Computed values

Ag4AuGa3 in I4/mmm, No. 139 was studied in r2SCAN meta-GGA, where its unscreened Drude plasma energy equals 7.91 eV, its smallest principal value of unscreened ħω_p equals 6.86 eV, its lowest-energy plasmon equals 10.05 eV, its localized surface plasmon resonance quality factor −ε1/ε2 at 633 nm equals 1.7, its opaque-surface solar absorptance α_sol equals 18 % and its light transmittance τv of a 10 nm layer equals 25 %. Within r2SCAN meta-GGA, La2Pd3GaSn4 in P-4m2, No. 115 is found to have an unscreened Drude plasma energy of 4.34 eV, a smallest principal value of unscreened ħω_p of 2.68 eV, a lowest-energy plasmon of 12.58 eV, a localized surface plasmon resonance quality factor −ε1/ε2 at 633 nm of 0.17, an opaque-surface solar absorptance α_sol of 43 % and a light transmittance τv of a 10 nm layer of 27 %. Y4Ga2N in I4/mmm was studied in r2SCAN meta-GGA, where its unscreened Drude plasma energy equals 2.22 eV, its smallest principal value of unscreened ħω_p equals 1.99 eV, its lowest-energy plasmon equals 12.69 eV, its localized surface plasmon resonance quality factor −ε1/ε2 at 633 nm equals 0.06, its opaque-surface solar absorptance α_sol equals 50 % and its light transmittance τv of a 10 nm layer equals 35 %. Within r2SCAN meta-GGA, La2Rh4ZnP3 in P-4m2, No. 115 is found to have an unscreened Drude plasma energy of 3.11 eV, a smallest principal value of unscreened ħω_p of 1.87 eV, a lowest-energy plasmon of 16.12 eV, an opaque-surface solar absorptance α_sol of 48 %, a light transmittance τv of a 10 nm layer of 29 % and a hyperbolic window width of 0.00 eV. ScCo2Si4 in Pnma, No. 62 was studied in r2SCAN meta-GGA, where its unscreened Drude plasma energy equals 3.26 eV, its smallest principal value of unscreened ħω_p equals 1.73 eV, its lowest-energy plasmon equals 19.91 eV, its opaque-surface solar absorptance α_sol equals 50 %, its light transmittance τv of a 10 nm layer equals 21 % and its hyperbolic window width equals 0.00 eV. Within r2SCAN meta-GGA, MoRh2Ir in Amm2, No. 38 is found to have an unscreened Drude plasma energy of 4.80 eV, a smallest principal value of unscreened ħω_p of 4.66 eV, an opaque-surface solar absorptance α_sol of 33 %, a light transmittance τv of a 10 nm layer of 7 %, a hyperbolic window width of 0.00 eV and an average imaginary part of the interband relative permittivity (800–2500 nm) of 53. Ca2AgAu3Ga4 in P-4m2, No. 115 was studied in r2SCAN meta-GGA, where its unscreened Drude plasma energy equals 5.42 eV, its smallest principal value of unscreened ħω_p equals 3.57 eV, its lowest-energy plasmon equals 11.32 eV, its localized surface plasmon resonance quality factor −ε1/ε2 at 633 nm equals 0.68, its opaque-surface solar absorptance α_sol equals 28 % and its light transmittance τv of a 10 nm layer equals 29 %. Within r2SCAN meta-GGA, SrAu2Si2 in P4/nmm, No. 129 is found to have an unscreened Drude plasma energy of 5.35 eV, a smallest principal value of unscreened ħω_p of 4.37 eV, a lowest-energy plasmon of 13.29 eV, a localized surface plasmon resonance quality factor −ε1/ε2 at 633 nm of 0.36, an opaque-surface solar absorptance α_sol of 38 % and a light transmittance τv of a 10 nm layer of 35 %. NiRh3B2 in C2/m, No. 12 was studied in r2SCAN meta-GGA, where its unscreened Drude plasma energy equals 4.48 eV, its smallest principal value of unscreened ħω_p equals 4.05 eV, its lowest-energy plasmon equals 22.85 eV, its localized surface plasmon resonance quality factor −ε1/ε2 at 633 nm equals 0.39, its opaque-surface solar absorptance α_sol equals 36 % and its light transmittance τv of a 10 nm layer equals 28 %. Within r2SCAN meta-GGA, Y4Ni2Ag5 in P2/m, No. 10 is found to have an unscreened Drude plasma energy of 3.54 eV, a smallest principal value of unscreened ħω_p of 2.81 eV, a lowest-energy plasmon of 10.79 eV, a localized surface plasmon resonance quality factor −ε1/ε2 at 633 nm of 0.42, an opaque-surface solar absorptance α_sol of 38 % and a light transmittance τv of a 10 nm layer of 31 %. Ca3Sn5 in Cmcm, No. 63 was studied in r2SCAN meta-GGA, where its unscreened Drude plasma energy equals 3.20 eV, its smallest principal value of unscreened ħω_p equals 2.79 eV, its lowest-energy plasmon equals 12.73 eV, its localized surface plasmon resonance quality factor −ε1/ε2 at 633 nm equals 0.12, its opaque-surface solar absorptance α_sol equals 39 % and its light transmittance τv of a 10 nm layer equals 17 %. Cu2AsS4 in I-42m, No. 121 was studied in r2SCAN meta-GGA, where its unscreened Drude plasma energy equals 2.38 eV, its smallest principal value of unscreened ħω_p equals 2.29 eV, its lowest-energy plasmon equals 19.33 eV, its opaque-surface solar absorptance α_sol equals 72 %, its light transmittance τv of a 10 nm layer equals 69 % and its hyperbolic window width equals 0.00 eV. Within r2SCAN meta-GGA, Nb5Mo4Cu in P4/mmm, No. 123 is found to have an unscreened Drude plasma energy of 5.23 eV, a smallest principal value of unscreened ħω_p of 4.00 eV, a lowest-energy plasmon of 11.24 eV, a localized surface plasmon resonance quality factor −ε1/ε2 at 633 nm of 0.20, an opaque-surface solar absorptance α_sol of 34 % and a light transmittance τv of a 10 nm layer of 17 %. Within r²SCAN+rVV10, Sn4As2P in I-42m, No. 121 is found to have an unscreened Drude plasma energy of 3.37 eV, a smallest principal value of unscreened ħω_p of 3.22 eV, a lowest-energy plasmon of 15.01 eV, an opaque-surface solar absorptance α_sol of 51 %, a light transmittance τv of a 10 nm layer of 26 % and a hyperbolic window width of 0.00 eV. CaNiSn2 in Cmcm was studied in r2SCAN meta-GGA, where its unscreened Drude plasma energy equals 4.54 eV, its smallest principal value of unscreened ħω_p equals 4.36 eV, its lowest-energy plasmon equals 13.52 eV, its opaque-surface solar absorptance α_sol equals 45 %, its light transmittance τv of a 10 nm layer equals 27 % and its hyperbolic window width equals 0.00 eV. Within r2SCAN meta-GGA, SrCuAs2 in I4/mmm, No. 139 is found to have an unscreened Drude plasma energy of 4.64 eV, a smallest principal value of unscreened ħω_p of 0.99 eV, a lowest-energy plasmon of 14.65 eV, a localized surface plasmon resonance quality factor −ε1/ε2 at 633 nm of 1.5 and an opaque-surface solar absorptance α_sol of 41 %. MgTi5Ir6 in Immm, No. 71 was studied in r2SCAN meta-GGA, where its unscreened Drude plasma energy equals 4.42 eV, its smallest principal value of unscreened ħω_p equals 3.01 eV, its lowest-energy plasmon equals 13.42 eV, its opaque-surface solar absorptance α_sol equals 43 %, its light transmittance τv of a 10 nm layer equals 14 % and its hyperbolic window width equals 0.28 eV. LaScAg in P4/nmm, No. 129 was studied in r2SCAN meta-GGA, where its unscreened Drude plasma energy equals 3.29 eV, its smallest principal value of unscreened ħω_p equals 2.92 eV, its lowest-energy plasmon equals 6.20 eV, its localized surface plasmon resonance quality factor −ε1/ε2 at 633 nm equals 0.28, its opaque-surface solar absorptance α_sol equals 43 % and its light transmittance τv of a 10 nm layer equals 27 %. Within r2SCAN meta-GGA, HfPd2Au in P4/mmm, No. 123 is found to have an unscreened Drude plasma energy of 4.87 eV, a smallest principal value of unscreened ħω_p of 4.22 eV, a lowest-energy plasmon of 9.92 eV, an opaque-surface solar absorptance α_sol of 50 %, a light transmittance τv of a 10 nm layer of 26 % and a hyperbolic window width of 0.00 eV. Y3Ni2Ga7 in Cmmm, No. 65 was studied in r2SCAN meta-GGA, where its unscreened Drude plasma energy equals 4.24 eV, its smallest principal value of unscreened ħω_p equals 2.55 eV, its lowest-energy plasmon equals 14.11 eV, its localized surface plasmon resonance quality factor −ε1/ε2 at 633 nm equals 0.48, its opaque-surface solar absorptance α_sol equals 40 % and its light transmittance τv of a 10 nm layer equals 31 %. Sb4PTe7 in P-3m1, No. 164 was studied in r²SCAN+rVV10, where its unscreened Drude plasma energy equals 2.00 eV, its smallest principal value of unscreened ħω_p equals 1.29 eV, its lowest-energy plasmon equals 16.80 eV, its localized surface plasmon resonance quality factor −ε1/ε2 at 633 nm equals 0.43, its opaque-surface solar absorptance α_sol equals 27 % and its light transmittance τv of a 10 nm layer equals 9 %. Within r2SCAN meta-GGA, La2MgAlN in P4/mmm, No. 123 is found to have an unscreened Drude plasma energy of 2.32 eV, a smallest principal value of unscreened ħω_p of 2.17 eV, a lowest-energy plasmon of 10.17 eV, an opaque-surface solar absorptance α_sol of 49 %, a light transmittance τv of a 10 nm layer of 28 % and a hyperbolic window width of 0.00 eV. ordered BaAl2Ge1.5Si0.5 in P-4m2, No. 115 was studied in r2SCAN meta-GGA, where its unscreened Drude plasma energy equals 5.49 eV, its smallest principal value of unscreened ħω_p equals 1.65 eV, its lowest-energy plasmon equals 12.74 eV, its opaque-surface solar absorptance α_sol equals 41 %, its light transmittance τv of a 10 nm layer equals 21 % and its hyperbolic window width equals 0.69 eV. Within r2SCAN meta-GGA, Sc3Pd2CuAl3 in P-62m, No. 189 is found to have an unscreened Drude plasma energy of 4.14 eV, a smallest principal value of unscreened ħω_p of 3.16 eV, a lowest-energy plasmon of 13.23 eV, a localized surface plasmon resonance quality factor −ε1/ε2 at 633 nm of 0.12, an opaque-surface solar absorptance α_sol of 40 % and a light transmittance τv of a 10 nm layer of 23 %. Within r2SCAN meta-GGA, Zr3NbAl8 in R3m, No. 160 is found to have an unscreened Drude plasma energy of 3.14 eV, a smallest principal value of unscreened ħω_p of 3.08 eV, a lowest-energy plasmon of 16.77 eV, an opaque-surface solar absorptance α_sol of 44 %, a light transmittance τv of a 10 nm layer of 19 % and a hyperbolic window width of 0.00 eV. Mg3AgZn in Cmcm, No. 63 was studied in r2SCAN meta-GGA, where its unscreened Drude plasma energy equals 7.54 eV, its smallest principal value of unscreened ħω_p equals 7.35 eV, its lowest-energy plasmon equals 10.72 eV, its localized surface plasmon resonance quality factor −ε1/ε2 at 633 nm equals 1.9, its opaque-surface solar absorptance α_sol equals 17 % and its light transmittance τv of a 10 nm layer equals 21 %. Within r2SCAN meta-GGA, Pt3In2Ge in Cmcm is found to have an unscreened Drude plasma energy of 5.55 eV, a smallest principal value of unscreened ħω_p of 4.67 eV, a lowest-energy plasmon of 12.37 eV, a localized surface plasmon resonance quality factor −ε1/ε2 at 633 nm of 0.39 and an opaque-surface solar absorptance α_sol of 37 %. Within r2SCAN meta-GGA, Y4CoAg in F-43m is found to have an unscreened Drude plasma energy of 1.13 eV, a lowest-energy plasmon of 12.35 eV, a localized surface plasmon resonance quality factor −ε1/ε2 at 633 nm of 0.10, an opaque-surface solar absorptance α_sol of 41 %, a light transmittance τv of a 10 nm layer of 22 % and an average imaginary part of the interband relative permittivity (800–2500 nm) of 38. BaCu2Zn2As3 in Cmcm, No. 63 was studied in r2SCAN meta-GGA, where its unscreened Drude plasma energy equals 2.74 eV, its smallest principal value of unscreened ħω_p equals 1.96 eV, its lowest-energy plasmon equals 13.13 eV, its opaque-surface solar absorptance α_sol equals 61 %, its light transmittance τv of a 10 nm layer equals 35 % and its hyperbolic window width equals 0.00 eV. Mg4RhIrSi2 in P-6m2, No. 187 was studied in r2SCAN meta-GGA, where its unscreened Drude plasma energy equals 5.18 eV, its smallest principal value of unscreened ħω_p equals 0.92 eV, its lowest-energy plasmon equals 16.99 eV, its opaque-surface solar absorptance α_sol equals 46 % and its hyperbolic window width equals 0.41 eV. Within r2SCAN meta-GGA, MnFeCoGa in Pmmm, No. 47 is found to have an unscreened Drude plasma energy of 4.13 eV, a smallest principal value of unscreened ħω_p of 3.57 eV, a lowest-energy plasmon of 17.66 eV, a localized surface plasmon resonance quality factor −ε1/ε2 at 633 nm of 0.13, an opaque-surface solar absorptance α_sol of 40 % and a light transmittance τv of a 10 nm layer of 23 %. Within r2SCAN meta-GGA, Mg2NbPd9 in P4/mmm, No. 123 is found to have an unscreened Drude plasma energy of 3.97 eV, a smallest principal value of unscreened ħω_p of 2.88 eV, a lowest-energy plasmon of 8.31 eV, a localized surface plasmon resonance quality factor −ε1/ε2 at 633 nm of 0.18, an opaque-surface solar absorptance α_sol of 38 % and a light transmittance τv of a 10 nm layer of 16 %.